formula, functional, remark, result
a-Ta0.9Si0.1Ox, r2SCAN+rVV10, a learned potential made the glass, mean Born charge (O) -2.43 e; mean Born charge (Si) 4.17 e; mean Born charge (Ta) 6.15 e
a-In0.95Si0.05Ox, r2SCAN+rVV10, a learned potential made the glass, mean Born charge (In) 3.24 e; mean Born charge (O) -2.13 e; mean Born charge (Si) 3.24 e
a-Hf0.66Si0.25Al0.09Ox, r2SCAN+rVV10, a learned potential made the glass, mean Born charge (Al) 2.99 e; mean Born charge (Hf) 4.82 e; mean Born charge (O) -2.21 e; mean Born charge (Si) 3.53 e
a-Al0.51Ta0.49Ox, r2SCAN+rVV10, a learned potential made the glass, mean Born charge (Al) 3.09 e; mean Born charge (O) -2.13 e; mean Born charge (Ta) 5.42 e
a-Se0.5As0.21Sb0.16Te0.13, r2SCAN+rVV10, a learned potential made the glass, mean Born charge (As) 1.68 e; mean Born charge (Sb) 3.06 e; mean Born charge (Se) -1.61 e; mean Born charge (Te) -0.32 e
a-ZnMgOx (Zn:Mg = 74:26), r2SCAN+rVV10, a learned potential made the glass, mean Born charge (Mg) 1.97 e; mean Born charge (O) -2.00 e; mean Born charge (Zn) 2.01 e
a-Zr0.5Ti0.39Nb0.11Ox, r2SCAN+rVV10, a learned potential made the glass, mean Born charge (Nb) 5.73 e; mean Born charge (O) -2.56 e; mean Born charge (Ti) 4.97 e; mean Born charge (Zr) 5.40 e
a-B0.52P0.22Al0.18Li0.08Ox, r2SCAN+rVV10, a learned potential made the glass, mean Born charge (Al) 2.82 e; mean Born charge (B) 2.24 e; mean Born charge (Li) 1.10 e; mean Born charge (O) -1.53 e; mean Born charge (P) 3.43 e
a-Ti0.38Ba0.31Nb0.31Ox, r2SCAN+rVV10, a learned potential made the glass, mean Born charge (Ba) 2.91 e; mean Born charge (Nb) 5.32 e; mean Born charge (O) -2.32 e; mean Born charge (Ti) 4.47 e
a-Se0.81Sb0.13In0.06, r2SCAN+rVV10, a learned potential made the glass, mean Born charge (In) 2.90 e; mean Born charge (Sb) 2.92 e; mean Born charge (Se) -0.67 e
a-Si0.5B0.45Al0.05Ox, r2SCAN+rVV10, a learned potential made the glass; the cells have voids, mean Born charge (Al) 2.71 e; mean Born charge (B) 2.24 e; mean Born charge (O) -1.58 e; mean Born charge (Si) 3.25 e
amorphous In88Si6Zn6 oxide, r2SCAN+rVV10, a learned potential made the glass, mean Born charge (In) 3.25 e; mean Born charge (O) -2.11 e; mean Born charge (Si) 3.25 e; mean Born charge (Zn) 2.15 e
amorphous Si50S50, r2SCAN+rVV10, a learned potential made the glass, mean Born charge (S) -1.44 e; mean Born charge (Si) 1.44 e
amorphous In64Ge30Sn6 oxide, r2SCAN+rVV10, a learned potential made the glass, mean Born charge (Ge) 3.49 e; mean Born charge (In) 3.29 e; mean Born charge (O) -2.02 e; mean Born charge (Sn) 3.95 e
amorphous Si72Y28 oxynitride with 52% N, r2SCAN+rVV10, a learned potential made the glass, mean Born charge (N) -2.42 e; mean Born charge (O) -2.10 e; mean Born charge (Si) 3.20 e; mean Born charge (Y) 3.71 e
amorphous Ta78Hf17Si5 oxide, r2SCAN+rVV10, a learned potential made the glass, mean Born charge (Hf) 5.42 e; mean Born charge (O) -2.45 e; mean Born charge (Si) 4.01 e; mean Born charge (Ta) 6.07 e
amorphous Sn80Zr14Ge6 oxide, r2SCAN+rVV10, a learned potential made the glass, mean Born charge (Ge) 3.64 e; mean Born charge (O) -2.14 e; mean Born charge (Sn) 4.19 e; mean Born charge (Zr) 5.01 e
amorphous Si90B10 oxynitride with 57% N, r2SCAN+rVV10, a learned potential made the glass, mean Born charge (B) 2.02 e; mean Born charge (N) -2.22 e; mean Born charge (O) -1.87 e; mean Born charge (Si) 3.28 e
amorphous Si50B45P5 oxide, r2SCAN+rVV10, a learned potential made the glass; the cells have voids, mean Born charge (B) 2.21 e; mean Born charge (O) -1.54 e; mean Born charge (P) 3.32 e; mean Born charge (Si) 3.22 e
a-Hf0.41Zr0.32Al0.27Ox, r2SCAN+rVV10, a learned potential made the glass, mean Born charge (Al) 3.04 e; mean Born charge (Hf) 4.94 e; mean Born charge (O) -2.38 e; mean Born charge (Zr) 5.00 e
a-Hf0.67Sr0.33Ox, r2SCAN+rVV10, a learned potential made the glass, mean Born charge (Hf) 4.66 e; mean Born charge (O) -2.38 e; mean Born charge (Sr) 2.58 e
a-Si0.5Ca0.4P0.1Ox, r2SCAN+rVV10, a learned potential made the glass, mean Born charge (Ca) 2.37 e; mean Born charge (O) -1.72 e; mean Born charge (P) 3.30 e; mean Born charge (Si) 3.12 e
amorphous Sn64In17Si10W9 oxide, r2SCAN+rVV10, a learned potential made the glass, mean Born charge (In) 3.51 e; mean Born charge (O) -2.05 e; mean Born charge (Si) 3.52 e; mean Born charge (Sn) 4.13 e; mean Born charge (W) 5.63 e
amorphous Hf73Ba27 oxynitride with 49% N, r2SCAN+rVV10, a learned potential made the glass, mean Born charge (Ba) 2.83 e; mean Born charge (Hf) 4.39 e; mean Born charge (N) -3.10 e; mean Born charge (O) -2.61 e